Calculated properties

We ran r2SCAN+U on CsCuO2 (C2/c) and found that its net magnetic moment is 0.00 μB/atom.

When K2ZnGeS4 (I-4, #82) is calculated with r2SCAN+rVV10, the net magnetic moment is 0.00 μB/atom.

When Cs4Ti3F12 (Immm, #71) is calculated with r2SCAN+U (remark: the magnetic order is undecided), the net magnetic moment is 0.11 μB/atom.

When Ti3Cl2 (P-3m1) is calculated with rev-vdW-DF2, the net magnetic moment is 0.00 μB/atom.

When Cs4PtSn4 (P4_2/n, #86) is calculated with r2SCAN+rVV10, the net magnetic moment is 0.00 μB/atom.

We ran DFT (r2SCAN) on Ni3Te2 (P2_1/m, #11) and found that its net magnetic moment is 0.00 μB/atom.

We ran r2SCAN+rVV10 on CsCuO (Imma, #74) and found that its net magnetic moment is 0.00 μB/atom.

We ran DFT-PBE on YSc4Rh (Cmcm) and found that its net magnetic moment is 0.00 μB/atom.

When RbFeCl3 (I4/mcm, #140) is calculated with DFT (r2SCAN), the net magnetic moment is 0.00 μB/atom.

When Ti3Ni3Si2B (P-62m, #189) is calculated with DFT-PBE, the net magnetic moment is 0.00 μB/atom.

When Si2O3Br2 (Cmcm) is calculated with r2SCAN+rVV10, the net magnetic moment is 0.00 μB/atom.

When KPtSe (P-6m2, #187) is calculated with DFT (r2SCAN), the net magnetic moment is 0.00 μB/atom.

When BaSrTe2 (R-3m) is calculated with r2SCAN+rVV10, the net magnetic moment is 0.00 μB/atom.

When Tm2Cd4Zn3 (C2/m) is calculated with DFT (r2SCAN) (remark: 4f moments left out), the net magnetic moment is 0.00 μB/atom.

When Rh2PtBe4 (I4/mmm, #139) is calculated with r2SCAN+rVV10, the net magnetic moment is 0.00 μB/atom.

We ran DFT-PBE on InAsO4 (Cmcm, #63) and found that its net magnetic moment is 0.00 μB/atom.

When Tl4SrSe3 (I4/mcm, #140) is calculated with r2SCAN+rVV10, the net magnetic moment is 0.00 μB/atom.

When KSbS2 (C2/c) is calculated with DFT-PBE, the net magnetic moment is 0.00 μB/atom.

We ran r2SCAN+rVV10 on Pr2Ru3Rh3B4 (P6/mmm, #191) (remark: 4f moments left out) and found that its net magnetic moment is 0.00 μB/atom.

We ran DFT (r2SCAN) on CaCo2PtO6 (C2/m, #12) and found that its net magnetic moment is 0.00 μB/atom.

We ran DFT-PBEsol on SrHgS2 (C2/m, #12) and found that its net magnetic moment is 0.00 μB/atom.

When K2NiF4-type K2ZnF4 is calculated with rev-vdW-DF2, the net magnetic moment is 0.00 μB/atom.

We ran r2SCAN+rVV10 on AcAuUO6 (I-4) and found that its net magnetic moment is 0.00 μB/atom.

We ran hybrid DFT (HSE06) on Na2CaSbH (P4/mmm) and found that its net magnetic moment is 0.00 μB/atom.